DFT results

According to r2SCAN+U, BiCuO2 in C2/c has a shear modulus G of 13 GPa and a modulus of elasticity of 34 GPa.
According to r2SCAN, Ti4AlBi2 in I4/mcm has a shear modulus G of 51.3 GPa, a modulus of elasticity of 128 GPa, a Poisson's coefficient ν of 0.25, a D$_{calc}$ of 7.40 g/cc, a B of 83.2 GPa and a universal anisotropy index (5G_V/G$_R$ + K$_V$/K$_R$ − 6) of 0.04.
According to r2SCAN+rVV10, K$_5$Sn$_2$ in R$\bar{3}$m has a shear modulus G of 7 GPa and a modulus of elasticity of 19 GPa.
At the r2SCAN level, MgNi3P2 in C2/m shows a shear modulus G of 64.8 GPa, a modulus of elasticity of 171 GPa, a Poisson's coefficient ν of 0.32, a D$_{calc}$ of 5.83 g/cc, a B of 159 GPa and a universal anisotropy index (5G_V/G$_R$ + K$_V$/K$_R$ − 6) of 0.12.
According to r2SCAN, MnFeAl$_2$ in P4/mmm has a shear modulus G of 76.6 GPa, a modulus of elasticity of 189 GPa, a Poisson's coefficient ν of 0.24, a D$_{calc}$ of 5.12 g/cc, a B of 119 GPa and a universal anisotropy index (5G_V/G$_R$ + K$_V$/K$_R$ − 6) of 2.0.
According to r2SCAN, Al has a shear modulus G of 43 GPa and a modulus of elasticity of 113 GPa. Experimentally, Al (Fm-3m) has a shear modulus of 25 GPa (approximate) and a Young's modulus of 69 GPa (bulk).
At the r2SCAN+rVV10 level, C$_8$H$_{22}$Br$_2$Si$_3$ in C2/c shows a shear modulus G of 4.5 GPa, a modulus of elasticity of 11.5 GPa, a Poisson's coefficient ν of 0.28, a D$_{calc}$ of 1.61 g/cc, a B of 8.7 GPa and a universal anisotropy index (5G_V/G$_R$ + K$_V$/K$_R$ − 6) of 1.4.
At the r2SCAN+rVV10 level, C2H2Cl2Cu2N3 in Pnna shows a shear modulus G of 7.6 GPa, a modulus of elasticity of 21.1 GPa, a Poisson's coefficient ν of 0.40, a D$_{calc}$ of 3.12 g/cc, a B of 34.4 GPa and a universal anisotropy index (5G_V/G$_R$ + K$_V$/K$_R$ − 6) of 4.2.
According to r2SCAN, Ni3Pt in I4/mmm has a shear modulus G of 92.7 GPa, a modulus of elasticity of 244 GPa, a Poisson's coefficient ν of 0.32, a D$_{calc}$ of 13 g/cc, a B of 223 GPa and a universal anisotropy index (5G_V/G$_R$ + K$_V$/K$_R$ − 6) of 0.52.
According to r2SCAN, CaLa$_2$Cu$_4$Si$_4$ in Immm has a shear modulus G of 52.1 GPa, a modulus of elasticity of 132 GPa, a Poisson's coefficient ν of 0.26, a D$_{calc}$ of 5.43 g/cc, a B of 91.4 GPa and a universal anisotropy index (5G_V/G$_R$ + K$_V$/K$_R$ − 6) of 0.09.
According to r2SCAN, Sr$_2$Pt$_7$AlP$_3$ in I$\bar{4}$m2 has a shear modulus G of 50.4 GPa, a modulus of elasticity of 137 GPa, a Poisson's coefficient ν of 0.36, a D$_{calc}$ of 12.2 g/cc, a B of 157 GPa and a universal anisotropy index (5G_V/G$_R$ + K$_V$/K$_R$ − 6) of 0.95.
According to r2SCAN, Sr2CoGe2O7 in P-421m has a shear modulus G of 34 GPa and a modulus of elasticity of 89 GPa.
At the r2SCAN level, ScNiB$_4$ in Pbam shows a shear modulus G of 155 GPa, a modulus of elasticity of 377 GPa, a Poisson's coefficient ν of 0.21, a D$_{calc}$ of 4.66 g/cc, a B of 217 GPa and a universal anisotropy index (5G_V/G$_R$ + K$_V$/K$_R$ − 6) of 0.41.
At the r2SCAN+rVV10 level, Y$_2$Bi$_2$O in C2/m shows a shear modulus G of 30.4 GPa, a modulus of elasticity of 77.5 GPa, a Poisson's coefficient ν of 0.28, a D$_{calc}$ of 7.97 g/cc, a B of 55.0 GPa and a universal anisotropy index (5G_V/G$_R$ + K$_V$/K$_R$ − 6) of 0.92.
According to r2SCAN, TaVRh$_2$ in P4/mmm has a shear modulus G of 103 GPa, a modulus of elasticity of 270 GPa, a Poisson's coefficient ν of 0.31, a D$_{calc}$ of 12.3 g/cc, a B of 232 GPa and a universal anisotropy index (5G_V/G$_R$ + K$_V$/K$_R$ − 6) of 0.86.
According to r2SCAN, SrCa$_2$Al$_4$ in Immm has a shear modulus G of 27.3 GPa, a modulus of elasticity of 65.3 GPa, a Poisson's coefficient ν of 0.20, a D$_{calc}$ of 2.40 g/cc, a B of 29.6 GPa and a universal anisotropy index (5G_V/G$_R$ + K$_V$/K$_R$ − 6) of 2.9.
According to r2SCAN, Sr$_6$MgPd in Amm2 has a shear modulus G of 6.3 GPa, a modulus of elasticity of 16.3 GPa, a Poisson's coefficient ν of 0.31, a D$_{calc}$ of 3.01 g/cc, a B of 13.9 GPa and a universal anisotropy index (5G_V/G$_R$ + K$_V$/K$_R$ − 6) of 3.0.
According to r2SCAN, CaZn$_2$As$_2$ in P$\bar{3}$m1 has a shear modulus G of 41.1 GPa, a modulus of elasticity of 102 GPa, a Poisson's coefficient ν of 0.24, a D$_{calc}$ of 5.12 g/cc, a B of 65.0 GPa and a universal anisotropy index (5G_V/G$_R$ + K$_V$/K$_R$ − 6) of 0.33. Experiment gives it a density of 5.06 g/cm³ (CaAl2Si2 type, X-ray density, X-ray diffraction).
According to r2SCAN, LaY$_6$Al$_2$ in C2/m has a shear modulus G of 28.1 GPa, a modulus of elasticity of 69.7 GPa, a Poisson's coefficient ν of 0.24, a D$_{calc}$ of 4.46 g/cc, a B of 44.8 GPa and a universal anisotropy index (5G_V/G$_R$ + K$_V$/K$_R$ − 6) of 0.94.
At the r2SCAN level, ZrTi$_5$C$_6$ in C2/m shows a shear modulus G of 182 GPa, a modulus of elasticity of 441 GPa, a Poisson's coefficient ν of 0.21, a D$_{calc}$ of 5.23 g/cc, a B of 253 GPa and a universal anisotropy index (5G_V/G$_R$ + K$_V$/K$_R$ − 6) of 0.01.
According to r2SCAN, V$_4$Mo$_5$ in C2/m has a shear modulus G of 87.0 GPa, a modulus of elasticity of 233 GPa, a Poisson's coefficient ν of 0.34, a D$_{calc}$ of 8.70 g/cc, a B of 239 GPa and a universal anisotropy index (5G_V/G$_R$ + K$_V$/K$_R$ − 6) of 0.79.
At the r2SCAN level, GdCoB4 in Pbam shows a shear modulus G of 175 GPa, a modulus of elasticity of 405 GPa, a Poisson's coefficient ν of 0.16, a D$_{calc}$ of 7.42 g/cc, a B of 195 GPa and a universal anisotropy index (5G_V/G$_R$ + K$_V$/K$_R$ − 6) of 0.21.
According to r2SCAN, Hf5ZnB8 in Pmma has a shear modulus G of 195 GPa and a modulus of elasticity of 450 GPa.
At the r2SCAN level, EuCdPb in P6$_3$mc shows a shear modulus G of 27.8 GPa, a modulus of elasticity of 68.1 GPa, a Poisson's coefficient ν of 0.23, a D$_{calc}$ of 8.99 g/cc, a B of 40.1 GPa and a universal anisotropy index (5G_V/G$_R$ + K$_V$/K$_R$ − 6) of 0.31.